Calculated properties

Zn3Au4Cr (R-3m, rhombohedral) by r²SCAN -> atomic volume 15.9 A^3/atom
NiSbO2I (P21/m) by r2SCAN+U+rVV10 -> atomic volume 20.0 A^3/atom
Al2Bi2BaO7 (R32, rhombohedral), +0.75% (0001) biaxial strain by r²SCAN -> atomic volume 17.9 A^3/atom
PtNiFe6 (P4/mmm, tetragonal) by EAM (force field) -> atomic volume 11.5 A^3/atom
Ba4OSe3 (Pmm2, orthorhombic) by r2SCAN+rVV10 -> atomic volume 32.9 A^3/atom
Hf2FeLiO6 (R3, rhombohedral) by Hartree-Fock -> atomic volume 11.7 A^3/atom
Mg0.867Pt0.133S (Fm-3m, cubic), chemically disordered alloy by r²SCAN -> atomic volume 17.9 A^3/atom
Pt4Ru5 (I4/mmm, tetragonal) by GGA-PBEsol -> atomic volume 14.0 A^3/atom